Computed values

compound  symmetry  functional  result
Ni20AlB14  Fm-3m  r2SCAN meta-GGA  interband ε2 (3 eV) 9.5; interband ε2 (5 eV) 7.5
LaAu3Sn2  Immm, no. 71  r2SCAN meta-GGA  interband ε2 (0.5 eV) 68; interband ε2 (0.75 eV) 46; interband ε2 (1 eV) 45; interband ε2 (1.25 eV) 49; interband ε2 (1.5 eV) 38; interband ε2 (2 eV) 18